DFT results

| Compound | Space group | Theory | Result |
|---|---|---|---|
| Cs2TlH3F6 | C2/m | r2SCAN | cell volume V 522.4 Å³; number of atoms in the cell 24; volume per atom 21.77 Å³ |
| KGdO2 | R-3m, No. 166 | r²SCAN+rVV10 | unit cell volume (hexagonal axes) 196.8 Å³; number of atoms in the cell 12 |
| Al3PAs2 | P3m1, No. 156 | GFN1-xTB (tight binding) | unit cell volume 129.1 Å³; number of atoms in the cell 6; volume per atom 21.51 Å³ |
| hcp Hf | P63/mmc | r2SCAN | cell volume V 44.45 Å³; number of atoms in the cell 2 |
| HfTiPd | I4mm, No. 107 | r2SCAN | unit cell volume (Z = 2) 105.7 Å³ |
| Ba2PTaS6 | R-3, No. 148 | PET-OMat-S (machine-learned potential) | unit cell volume (hexagonal axes) 694.6 Å³; number of atoms in the cell 30; volume per atom 23.15 Å³ |
| BiTeCl | P6_3mc, No. 186 | PBE+D3(BJ) | volume of the unit cell (6 atoms) 193.1 Å³; volume per atom 32.18 Å³ |
| In2Ga2TeSe2S | Pm, No. 6 | LDA | cell volume V 214.5 Å³; number of atoms in the cell 8 |
| SrCaAg2As2 | P-3m1, No. 164 | r2SCAN | conventional cell volume 141.4 Å³; number of formula units Z 1 |
| LuCuGa | P6_3/mmc, No. 194 | r2SCAN | volume of the conventional unit cell 107.3 Å³; number of atoms in the cell 6 |
| antifluorite Be2C | - | r2SCAN | unit-cell volume (12 atoms) 81.12 Å³; volume per atom 6.760 Å³ |
| Cd5S4Se | Imm2, No. 44 | r2SCAN | volume of the conventional unit cell 520.8 Å³; number of atoms in the cell 20; volume per atom 26.04 Å³ |
| CsRu(CN)3 | P4bm | r²SCAN+rVV10 | volume of the unit cell (Z = 2) 279.8 Å³; volume per atom 17.49 Å³ |
| rock-salt NaH | - | PET-OMAD-S (machine-learned potential) | cell volume V 110.3 Å³; number of atoms in the cell 8 |
| Hf3Mo2Pd | Cmmm | r2SCAN | unit cell volume 216.4 Å³; number of atoms in the cell 12 |
| TiTaMo2 | F-43m, No. 216 | BEEF-vdW | unit cell volume 263.3 Å³; number of atoms in the cell 16; volume per atom 16.46 Å³ |